r²SCAN+rVV10 gives CsRbSe5 in Cm a unit-cell volume (14 atoms) of 447.7 Å³.

r²SCAN gives Ge₂LiO₆Sc in R3, rhombohedral a unit-cell volume (hexagonal axes, 30 atoms) of 300.0 Å³.

GGA-PBE predicts that Al₂P₂Sr in R3̄m, rhombohedral has a unit-cell volume (hexagonal axes, Z = 3) of 345.8 Å³.

GGA-PBE gives InTe in P63/mmc a unit-cell volume of 124.5 Å³ and a number of atoms in the cell of 4.

r²SCAN predicts that C15 Co₂Hf has a unit-cell volume (24 atoms) of 325.7 Å³.

r²SCAN predicts that β-SV₃ has a unit-cell volume (Z = 8) of 398.1 Å³.

r²SCAN predicts that Ir₃NiRe₂ in P6̄2m, hexagonal has a unit-cell volume (6 atoms) of 82.26 Å³.

r²SCAN gives OSZn₂ in I4̄2d, tetragonal a unit-cell volume of 243.4 Å³, a number of formula units Z of 4 and a volume per atom of 15.21 Å³.

DFT-LDA predicts that Pb2SSe in P4/mmm has a unit-cell volume of 103.3 Å³ and a number of formula units Z of 1.

r²SCAN gives C₃Ga₃Ta₄Ti₂ in C2/c, monoclinic a unit-cell volume of 668.6 Å³ and a number of formula units Z of 4.

GGA-PBEsol gives As₈CoFe₃Rh₄ in Cm, monoclinic a unit-cell volume of 451.3 Å³ and a number of formula units Z of 2.

r²SCAN+U gives AgF₆MoTl₂ in Fm3̄m, cubic a unit-cell volume (Z = 4) of 695.6 Å³.

GGA-PBEsol predicts that ordered Ta₀.₅Nb₀.₅C in P2/m, monoclinic has a unit-cell volume of 43.92 Å³ and a number of atoms in the cell of 4.

r²SCAN+U gives MgMn₂MoO₆ in R3, rhombohedral a unit-cell volume (hexagonal axes, Z = 3) of 333.6 Å³.

r²SCAN+rVV10 predicts that Pd₅RhTe₁₂ in C2/m, monoclinic has a unit-cell volume (Z = 2) of 918.4 Å³.

GGA-PBEsol gives Al₂B₆Mn in C2/m, monoclinic a unit-cell volume of 145.6 Å³ and a number of formula units Z of 2.

GGA-PBEsol predicts that BiFe₂O in I4₁/amd, tetragonal has a unit-cell volume (16 atoms) of 255.2 Å³.

r²SCAN+rVV10 predicts that thallium zirconium chloride in P2₁/c, monoclinic has a unit-cell volume (18 atoms) of 492.7 Å³ and a volume per atom of 27.37 Å³.

LAK predicts that AgCaPdSi₂ in I4̄m2, tetragonal has a unit-cell volume (10 atoms) of 187.9 Å³ and a volume per atom of 18.79 Å³.

r²SCAN+rVV10 predicts that BaB2Se6 in Cmce has a unit-cell volume of 892.8 Å³, a number of formula units Z of 4 and a volume per atom of 24.80 Å³.

r²SCAN+rVV10 gives BaEu₂O₅Zn in Pnma, orthorhombic a unit-cell volume (36 atoms) of 514.4 Å³.

r²SCAN gives F₆K₃Lu in Ia3̄, cubic a unit-cell volume (Z = 8) of 1562 Å³.

r²SCAN-L gives SrLaAgIn in F-43m a unit-cell volume (16 atoms) of 489.1 Å³.

MACE-MPA-0 (machine-learned potential) predicts that CrFeV₂ in Fm3̄m, cubic has a unit-cell volume (Z = 4) of 193.6 Å³.

r²SCAN gives rubidium orthovanadate in Cc, monoclinic a unit-cell volume (32 atoms) of 643.2 Å³.

MS2 gives B1 aluminum nitride a unit-cell volume (8 atoms) of 66.15 Å³.

r²SCAN gives C₃FLa₂LiO₉ in P6̄m2, hexagonal a unit-cell volume (Z = 1) of 189.5 Å³ and a volume per atom of 11.84 Å³.

GGA-PBEsol predicts that Al6P5As in P-4m2 has a unit-cell volume (12 atoms) of 250.1 Å³.

r²SCAN gives CdF₈GeNa₂ in Cmmm, orthorhombic a unit-cell volume of 326.6 Å³ and a number of formula units Z of 2.

MS0 predicts that BGeLiS₄ in I4̄, tetragonal has a unit-cell volume of 265.1 Å³, a number of formula units Z of 2 and a volume per atom of 18.94 Å³.

r²SCAN predicts that Cd₃Se₂Te in P3m1, trigonal has a unit-cell volume of 371.1 Å³ and a number of formula units Z of 2.

PET-MAD-S 1.6 (machine-learned potential) predicts that Ag₂CaGeS₂Se₂ in C2, monoclinic has a unit-cell volume (Z = 2) of 377.4 Å³.